{"formula": "TiNpAcO6", "sg": "P312, no. 149", "xc": "r²SCAN+U", "Ac 6d electron count per atom (filled states)": 0.9, "centre of gravity of the occupied Ac 6d states with respect to the top of the valence band [eV]": -3.87, "Ac 5f electron count per atom (filled states)": 0.4, "centre of gravity of the occupied Ac 5f states with respect to the top of the valence band [eV]": -3.17, "Np 6d electron count per atom (filled states)": 1.5, "centre of gravity of the occupied Np 6d states with respect to the top of the valence band [eV]": -4.38}
{"formula": "Ti2Gd3NaSb2O14", "sg": "C2/m, no. 12", "xc": "DFT (r2SCAN)", "Gd 5d electron count per atom (filled states)": 1.1, "centre of gravity of the occupied Gd 5d states with respect to the top of the valence band [eV]": -2.52, "Gd 4f electron count per atom (filled states)": 7.1, "centre of gravity of the occupied Gd 4f states with respect to the top of the valence band [eV]": -2.39, "Ti 3d electron count per atom (filled states)": 1.9, "centre of gravity of the occupied Ti 3d states with respect to the top of the valence band [eV]": -3.45}
{"formula": "Zn2Au4Cu5", "sg": "P2/m, no. 10", "xc": "DFT (r2SCAN)", "Cu 3d electron count per atom (filled states)": 9.8, "occupied Cu 3d band center relative to the Fermi level [eV]": -2.64, "Au 5d electron count per atom (filled states)": 9.7, "occupied Au 5d band center relative to the Fermi level [eV]": -5.10, "Zn 3d electron count per atom (filled states)": 10, "occupied Zn 3d band center relative to the Fermi level [eV]": -7.96}
{"formula": "C14H12N2O6Zn", "sg": "C2/c, no. 15", "xc": "r²SCAN+rVV10", "N 2p electron count per atom (filled states)": 3.2, "centre of gravity of the occupied N 2p states with respect to the top of the valence band [eV]": -4.05, "H 1s electron count per atom (filled states)": 0.6, "centre of gravity of the occupied H 1s states with respect to the top of the valence band [eV]": -6.27, "Zn 3d electron count per atom (filled states)": 9.9, "centre of gravity of the occupied Zn 3d states with respect to the top of the valence band [eV]": -4.78}
{"formula": "AgGaP2Se6", "sg": "Pbca", "xc": "r²SCAN+rVV10", "Ag 4d electron count per atom (filled states)": 9.8, "centre of gravity of the occupied Ag 4d states with respect to the top of the valence band [eV]": -3.24, "Ga 4s electron count per atom (filled states)": 1.1, "centre of gravity of the occupied Ga 4s states with respect to the top of the valence band [eV]": -7.52, "Ga 4p electron count per atom (filled states)": 1.7, "P 3p electron count per atom (filled states)": 3.0}
{"formula": "Sr3NiSn3", "sg": "C2/m", "xc": "DFT (r2SCAN)", "Ni 3d electron count per atom (filled states)": 9.0, "occupied Ni 3d band center relative to the Fermi level [eV]": -1.42, "Sn 5s electron count per atom (filled states)": 1.6, "occupied Sn 5s band center relative to the Fermi level [eV]": -7.20, "Sn 5p electron count per atom (filled states)": 3.5, "occupied Sn 5p band center relative to the Fermi level [eV]": -1.90}
{"formula": "VNi2TeSe2", "sg": "P2_1/m, no. 11", "xc": "r²SCAN+rVV10", "Te 5p electron count per atom (filled states)": 4.3, "occupied Te 5p band center relative to the Fermi level [eV]": -3.58, "Se 4p electron count per atom (filled states)": 4.5, "occupied Se 4p band center relative to the Fermi level [eV]": -3.88}
{"formula": "Mn2Tl3Br8", "sg": "C2/m, no. 12", "xc": "r²SCAN+U+rVV10", "Tl 6s electron count per atom (filled states)": 1.9, "occupied Tl 6s band center relative to the Fermi level [eV]": -3.66, "Tl 6p electron count per atom (filled states)": 0.8, "Mn 3d electron count per atom (filled states)": 5.2, "occupied Mn 3d band center relative to the Fermi level [eV]": -3.23, "Br 4p electron count per atom (filled states)": 5.5}